Q: What does DFT-LDA give for Pb$_3$SiO [Pm$\bar{3}$m]?
A: The DOS within ~0.2 eV of E$_F$ is 0.215 states/eV per atom.

Q: What does AM05 give for ordered Mg$_{0.25}$Cd$_{0.75}$O [Pmmm] (under biaxial strain of +3% in the (001) plane, other dimensions fixed)?
A: The DOS within ~0.2 eV of E$_F$ is 0.104 states/eV per atom, the strain energy E$_s$ is 21.98 meV atom⁻¹ and the ⟨σ$_∥$⟩ (tension positive) is 9.019 GPa.

When TiN (Fm-3m) is measured, the plasma energy is 7 eV.
Task: estimate the GGA-PBEsol result for TiN (titanium nitride) [R3m].
Answer: DOS within ~0.2 eV of E$_F$ 0.201 states/eV per atom, avg. Fermi velocity v$_F$ 2.735 10⁵ m/s, free-carrier plasma energy averaged over all directions 1.947 eV, ħω_p,ab 2.068 eV, unscreened plasma frequency along c 1.679 eV and ρ$_{0λ}$ averaged over transport directions 37.20 10⁻¹⁶ Ω m²

Task: estimate the r²SCAN result for Y$_2$SbTe [P4/mmm] (lattice parameters set to In$_2$SbTe values).
Answer: DOS within ~0.2 eV of E$_F$ 0.364 states/eV per atom, avg. Fermi velocity v$_F$ 7.463 10⁵ m/s, free-carrier plasma energy averaged over all directions 4.448 eV, ħω_p,ab 4.405 eV, unscreened plasma frequency along c 4.532 eV and ρ$_{0λ}$ averaged over transport directions 19.68 10⁻¹⁶ Ω m²

Q: What does GGA-PBEsol give for Cr$_2$Co$_3$Sn$_2$ [R3m]?
A: The DOS within ~0.2 eV of E$_F$ is 1.054 states/eV per atom, the spin polarisation in the vicinity of the Fermi level is 91.36 % and the largest local magnetic moment (spin contribution) is 2.469 Bohr magnetons.

Q: What does GGA-PBEsol give for Fe$_5$CoNi$_2$ [I4/mmm] (-2% (001) biaxial strain)?
A: The DOS within ~0.2 eV of E$_F$ is 0.866 states/eV per atom, the spin polarisation in the vicinity of the Fermi level is -26.04 %, the largest local magnetic moment (spin contribution) is 2.536 Bohr magnetons and the ⟨σ$_∥$⟩ (tension positive) is -6.776 GPa.

Q: What does HSE give for ZrIn$_2$Al [I$\bar{4}$m2]?
A: The DOS within ~0.2 eV of E$_F$ is 0.286 states/eV per atom, the avg. Fermi velocity v$_F$ is 7.725 10⁵ m/s, the isotropic shear modulus μ (Hill approximation) is 64.00 GPa, the VRH Young's modulus is 156.1 GPa, the single-crystal elastic constant C11 is 160.7 GPa and the single-crystal elastic constant C12 is 85.63 GPa.

Q: What does GGA-PBEsol give for WMn2GaB4 [Pmmm]?
A: The DOS within ~0.2 eV of E$_F$ is 0.442 states/eV per atom, the spin polarisation in the vicinity of the Fermi level is 2.95 %, the largest local magnetic moment (spin contribution) is 1.204 Bohr magnetons, the magnetocrystalline anisotropy per atom (positive favours an easy axis over an easy plane) is 0.032 meV atom⁻¹, the K$_{MCA}$ (> 0 for an easy axis) is 0.560 MJ/m³ and the element-resolved orbital moment for the most magnetic element is 0.002 Bohr magnetons.

Task: estimate the rVV10 result for HfZrSe$_3$Te [P3m1] (ε_[1$\bar{1}$00] = -1.5%, uniaxial).
Answer: DOS within ~0.2 eV of E$_F$ 0.209 states/eV per atom, strain energy E$_s$ 1.584 meV atom⁻¹ and uniaxial stress (tension positive) -1.197 GPa

Q: What does r²SCAN give for ordered Cr$_4$In$_{0.5}$Ga$_{0.5}$ [P4/m] (+3% shear deformation between [110] and [001])?
A: The DOS within ~0.2 eV of E$_F$ is 0.102 states/eV per atom and the largest local magnetic moment (spin contribution) is 2.351 Bohr magnetons.

Q: What does HSE give for MnN$_2$Se$_2$ [P$\bar{3}$m1] (-3% (0001) biaxial strain)?
A: The DOS within ~0.2 eV of E$_F$ is 0.124 states/eV per atom, the spin polarisation in the vicinity of the Fermi level is 88.15 % and the largest local magnetic moment (spin contribution) is 3.598 Bohr magnetons.

Q: What does BEEF-vdW give for BaIr$_2$Tl$_5$ [Immm]?
A: The DOS within ~0.2 eV of E$_F$ is 0.503 states/eV per atom.

Q: What does r2SCAN+rVV10 give for IrCo$_5$ [P$\bar{6}$2m]?
A: The DOS within ~0.2 eV of E$_F$ is 0.742 states/eV per atom, the spin polarisation in the vicinity of the Fermi level is -64.35 % and the largest local magnetic moment (spin contribution) is 1.921 Bohr magnetons.

Q: What does GGA-PBEsol give for La$_2$PtRhP$_2$ [P$\bar{6}$m2]?
A: The DOS within ~0.2 eV of E$_F$ is 0.351 states/eV per atom, the isotropic shear modulus μ (Hill approximation) is 44.70 GPa, the VRH Young's modulus is 120.0 GPa, the single-crystal elastic constant C11 is 218.3 GPa, the single-crystal elastic constant C12 is 139.1 GPa and the single-crystal elastic constant C13 is 75.62 GPa.

Q: What does HISS give for tetragonal MgSm2Y [P4mm]?
A: The DOS within ~0.2 eV of E$_F$ is 0.612 states/eV per atom, the spin polarisation in the vicinity of the Fermi level is 1.25 % and the largest local magnetic moment (spin contribution) is 6.363 Bohr magnetons.

Task: estimate the vdW-DF2 result for NbRh3B [Pm-3m].
Answer: DOS within ~0.2 eV of E$_F$ 1.510 states/eV per atom

Q: What does vdW-DF2 give for the (010) facet of CaNiAl [Pbcm] (thickness t = 7.5 Å)?
A: The DOS within ~0.2 eV of E$_F$ is 0.433 states/eV per atom.

Q: What does GGA-PBEsol give for the (11$\bar{2}$0) facet of Sr$_6$Pt$_2$Au [P$\bar{3}$1m] (thickness t = 11.1 Å) (remark: doubtful)?
A: The DOS within ~0.2 eV of E$_F$ is 0.547 states/eV per atom.

Task: estimate the r²SCAN result for PdNi$_2$In [P4/mmm] (+1% (001) biaxial strain).
Answer: DOS within ~0.2 eV of E$_F$ 0.743 states/eV per atom, avg. Fermi velocity v$_F$ 2.980 10⁵ m/s, spin polarisation in the vicinity of the Fermi level -66.05 %, largest local magnetic moment (spin contribution) 0.422 Bohr magnetons, strain energy E$_s$ 1.379 meV atom⁻¹ and ⟨σ$_∥$⟩ (tension positive) 1.579 GPa

Task: estimate the r²SCAN result for YCo2B2 [Fddd].
Answer: DOS within ~0.2 eV of E$_F$ 0.419 states/eV per atom

Task: estimate the GGA-PBEsol result for FeTi$_2$Si$_2$ [P4/mbm] (+1.5% (100) biaxial strain).
Answer: DOS within ~0.2 eV of E$_F$ 0.663 states/eV per atom, spin polarisation in the vicinity of the Fermi level -17.98 %, largest local magnetic moment (spin contribution) 0.840 Bohr magnetons, strain energy E$_s$ 4.975 meV atom⁻¹ and ⟨σ$_∥$⟩ (tension positive) 3.994 GPa

Q: What does GGA-PBEsol give for IrCoNiSi$_6$ [Imm2]?
A: The DOS within ~0.2 eV of E$_F$ is 0.277 states/eV per atom.

Q: What does optB86b-vdW give for SrLa$_2$AlO [P4/mmm]?
A: The DOS within ~0.2 eV of E$_F$ is 0.483 states/eV per atom.

Task: estimate the BEEF-vdW result for Mn$_3$Pd$_4$In [I4/mmm] (at a pressure of 2 GPa) (remark: not the ground state; doubtful: it relaxed to a cell whose proportions differ from the given one's by over 8%).
Answer: DOS within ~0.2 eV of E$_F$ 0.456 states/eV per atom, spin polarisation in the vicinity of the Fermi level -27.35 % and largest local magnetic moment (spin contribution) 4.059 Bohr magnetons